Simulation summary

orthorhombic BaCsS4V (space group Pnma, no. 62) was studied in r2SCAN+rVV10, where its elastic constant (C44) equals 12.7 GPa, its elastic constant (C55) equals 14.8 GPa and its elastic constant (C66) equals 8.9 GPa.
Within r²SCAN, monoclinic P14Si8Sr3 (space group P21/c, no. 14) is found to have a bulk over shear modulus of 1.47, a longitudinal sound speed of 6.16 km/s, a transverse sound speed of 3.68 km/s, a mean sound speed of 4.07 km/s, a Debye temperature of 435 K and a minimum lattice thermal conductivity of 0.97 W/(m K).
Within r2SCAN+U, rhombohedral Cl6NpU (space group R-3, no. 148) is found to have an electron density of states mass of 11 m_e, an effective density of conduction states at 300 K of 9e+20 per cm³, a distance to the next conduction band of its spin of 0.07 eV, a distance to the conduction bottom of the other spin of 0.81 eV, a hole mass of 45 m_e and a hole density of states mass of 24 m_e.
Pb3O4 (space group P42/mbc) (-3.6% uniaxial strain along [110]) was studied in PET-OMat-S (machine-learned potential), where its energy relative to the unstrained cell equals 4.668 meV/atom and its uniaxial stress, positive in tension equals -2.111 GPa.
Within r2SCAN+rVV10, Ta10As3Se2 (space group Cmme) is found to have a volume of 18.1 Å³ per atom.
gallium(III) antimonide-I was studied in r2SCAN + spin-orbit coupling, where its r2SCAN gap with the coupling equals 0.30 eV. Measurements on it find a band gap of 0.73 eV (298 K).
Within r2SCAN+rVV10 with HSE06 band edges, Ba_Sc in orthorhombic BaSc2Te4 (space group Pnma, no. 62) (4c site at fractional coordinates (0.06, 0.25, 0.39), growth optimized for forming this defect) is found to have a formation energy with Fermi level in mid gap of 1.23 eV.
1L-WSSe (Se side down) in contact with Pd(100) was studied in r2SCAN+rVV10, where its unrelaxed work of separation equals 1.36 J/m², its spacing equals 2.40 Å, its work function of the contact equals 5.17 eV and its change of vacuum level on adding the sheet equals 0.0493 eV.
Within r²SCAN, InIrO4 (space group P2/c) (at 600 K) is found to have a cubic forces at classical thermal displacements percent of harmonic of 22, a four phonon percent of heat carrying phonons scattering of 8 and a tunnelling percent of conductivity of 6.
Within r²SCAN, a (001)-oriented C54 titanium disilicide surface (terminated by TiSi2 over TiSi2) is found to have an outer atoms move out from slab middle (Ti) of 0.00 Å and an outer atoms move out from slab middle (Si) of -0.01 Å.
Within r²SCAN, orthorhombic La2PuS5 (space group Pnma, no. 62) is found to have an electrons per atom (filled shells, La 5d) of 1.7, an electrons per atom (filled shells, La 4f) of 0.2, a band centre from the valence band top (filled shells, La 4f) of -1.99 eV, an electrons per atom (filled shells, Pu 6d) of 2.4, an electrons per atom (filled shells, Pu 5f) of 5.0 and a band centre from the valence band top (filled shells, Pu 5f) of -1.71 eV.
Na2CdSi2S6 (space group Cc) was studied in r²SCAN, where its volume equals 23.4 Å³ per atom.
Within r2SCAN+rVV10, melt-quenched amorphous Zr0.64Si0.36O2 (remark: a learned potential made the glass) is found to have a density of 4.367 g/cm³, a Young's modulus of 111.605 GPa, a mean coordination of the cations of 5.510, a mean bond length of 2.002 Å and a formation energy of -3.380 eV/atom.
rhombohedral Hf4P5Sc (space group R-3m, no. 166) was studied in r²SCAN, where its colour CIELAB (L*) equals 66, its colour CIELAB (a*) equals 2, its colour CIELAB (b*) equals 0.00 and its colour CIELAB (C*) equals 2.
Within r²SCAN, MgZn5 (space group P6/mmm) is found to have an absorption of a small sphere in water (400 to 700 nm) of 8.5 μm²/μm³ and an absorption of a small sphere in water (700 to 1350 nm) of 2.6 μm²/μm³.
Within r2SCAN and HSE06, triclinic AgMg2O6W (space group P1, no. 1) is found to have a highest polar longitudinal frequency of 818 cm-1.
a B2 ErMg(100)/cubic Ag3PO4(100) stack was studied in r2SCAN+rVV10 (remark: this method failed a lab check: work of separation), where its work of separation equals 4.63 J/m².
V_O in cubic Al6Cd4MoO16 (space group I-43m, no. 217) (Wyckoff position 24g (0.14, 0.14, 0.57), chemical potential limit giving the lowest defect formation energy) was studied in r2SCAN with HSE06 band edges (remark: further charges may be stable), where its formation energy with Fermi level in mid gap equals 1.61 eV.
Within r2SCAN+rVV10, a (001)-oriented tetragonal AgCu3 surface (space group P4/nmm, no. 129) is found to have a surface energy of 1.28 J/m².
Within PET-MAD-S 1.6+D3(BJ) (machine-learned potential), cubic AuClCsRb (space group F-43m, no. 216) is found to have a lowest optical phonon at the zone centre (negative if imaginary) of 62.61 cm⁻¹.
a cubic Fe(110)/rhombohedral KDyS2(10-14) stack was studied in r2SCAN+rVV10 (remark: this method failed a lab check: work of separation), where its work of separation equals 1.45 J/m².
orthorhombic Au2O7Se2 (space group Pba2, no. 32) was studied in r2SCAN+rVV10, where its mean on site force constant (Au) equals 459 N/m, its mean on site force constant (Se) equals 478 N/m and its mean on site force constant (O) equals 246 N/m.
Within r²SCAN, Y2Cu2O2SeS (space group P4mm) is found to have a formation energy of -2.22 eV per atom.
Within PBEsol, monoclinic Br5ClSn2Sr (space group Cm, no. 8) (remark: without LO-TO splitting) is found to have a highest zone-center phonon of 173 cm⁻¹.
tetragonal Na2O4PTl (space group I-42m, no. 121) was studied in r2SCAN+D3(BJ), where its electron effective mass equals 0.67 electron masses.
trigonal La2Pd12Si7 (space group P-3, no. 147) was studied in PBEsol+DMFT at 600 K with a fixed double counting, paramagnetic, where its paramagnet's gap by DMFT equals 0.0 eV, its mass enhancement by DMFT equals 1.02, its electronic heat capacity coefficient γ by DMFT, per formula unit equals 16.3 mJ/(mol K²), its largest instantaneous local moment along one axis by DMFT equals 0.76 μB and its paramagnet's largest lasting local moment along one axis by DMFT equals 0.02 μB.
Within r2SCAN+rVV10, Li2HoYTe4 (space group P2/m) is found to have a shear modulus of 25 GPa and a Young's modulus of 62 GPa.
tetragonal GaInN2 (space group I-42d, no. 122) was studied in HSE06, where its magnetic moment equals 0.00 μB per atom.
orthorhombic IrRh2Zn (space group Cmmm, no. 65) was studied in HSE06, where its density of states within about 0.2 eV of the Fermi level equals 0.538 states/eV per atom and its mean Fermi velocity equals 6.409 10⁵ m/s.
Within r2SCAN+rVV10, F-43m AlP(110) on C2221 Y3TaO7(100) is found to have a work of separation of 1.22 J/m², a shortest distance across of 1.77 Å and an interface dipole of 2.33 eV.
triclinic C17H16ClNO2 (space group P-1, no. 2) was studied in r2SCAN+rVV10, where its electrons per atom (filled shells, N 2p) equals 3.7, its band centre from the valence band top (filled shells, N 2p) equals -3.44 eV, its electrons per atom (filled shells, Cl 3p) equals 5.1 and its band centre from the valence band top (filled shells, Cl 3p) equals -3.24 eV.
Within r2SCAN+rVV10, TlSbCl6 (space group C2/c) is found to have an electron mass (at 10° from [101]) of 2.4 m_e, an electron mass (at 10° from [10−1]) of 7.1 m_e and an electron mass (along b) of 8.6 m_e.